Compound; Space group; Theory; Calculated electronic band gap [eV]
orthorhombic MgSO₄; No. 63; GW (G0W0@r2SCAN); 9.73